Calculated properties

compound; symmetry; method; result
Zn7Be8OsS16; P1; DFT (r2SCAN); volume of the unit cell (Z = 1) 541.1 Å³
monoclinic AuGaSiO5; C2/m, no. 12; r²SCAN+rVV10; unit cell volume (Z = 4) 358.1 Å³
tetragonal ZrRuNiSi2; I-4m2, no. 119; r²SCAN-L; "cell volume 145.7 Å³; number of atoms in the cell 10"
t-tellurium; -; DFT (PBEsol); "volume of the unit cell 95.23 Å³; number of atoms in the cell 3"